Simulation summary

At the PET-OMAD-S (machine-learned potential) level, CsRbS (R$\bar{3}$m) shows a volume of the unit cell (hexagonal axes, 18 atoms) of 724.6 Å³. At the LDA level, SnSiGe$_2$ (P2) shows a volume of the unit cell of 77.22 Å³ and a number of formula units Z of 1. At the MACE-MPA-0 (machine-learned potential) level, KLi7O4 (P-43m) shows a cell volume V of 122.2 Å³ and a number of formula units Z of 1. According to r2SCAN+rVV10, Ba$_4$HgCdP$_4$ (Cm) has a unit cell volume of 605.0 Å³ and a number of atoms in the cell of 20. At the r²SCAN level, TcRu (P$\bar{6}$m2) shows a cell volume (2 atoms) of 27.64 Å³. At the r²SCAN level, NbMn$_3$B$_2$ (P6/mmm) shows a conventional cell volume of 64.50 Å³ and a number of atoms in the cell of 6. According to LDA, CdSn$_4$Se$_5$ (I4/m) has a cell volume V of 500.2 Å³ and a number of formula units Z of 2. At the r²SCAN level, FrGaTe2 (P63/mmc) shows a unit cell volume of 283.0 Å³, a number of atoms in the cell of 8 and a volume per atom of 35.38 Å³. At the r2SCAN+rVV10 level, MgBe$_2$P$_2$ (P$\bar{3}$m1) shows a unit-cell volume of 71.00 Å³, a number of atoms in the cell of 5 and a volume per atom of 14.20 Å³. At the PBE level, TiBiRu$_2$O$_6$ (R3) shows a unit-cell volume (hexagonal axes, Z = 3) of 359.6 Å³. At the r²SCAN level, Ca(OH)F (Pmn21) shows a cell volume V of 97.12 Å³ and a number of atoms in the cell of 8. According to PBE, CeOS (F$\bar{4}$3m) has a volume of the unit cell (12 atoms) of 228.1 Å³. At the PET-MAD-S 1.6 (machine-learned potential) level, Ge2Si (I-4m2) shows a cell volume (Z = 4) of 262.6 Å³ and a volume per atom of 21.88 Å³. At the r²SCAN level, SrCaFe$_4$Ge$_4$ (Cmmm) shows a cell volume of 366.0 Å³, a number of formula units Z of 2 and a volume per atom of 18.30 Å³. According to r²SCAN, MgIrIn4 (I4/mcm) has a cell volume of 519.8 Å³, a number of atoms in the cell of 24 and a volume per atom of 21.66 Å³. At the EAM (force field) level, PtCu$_3$Al$_4$ (Im$\bar{3}$m) shows a volume of the unit cell of 217.5 Å³ and a number of atoms in the cell of 16.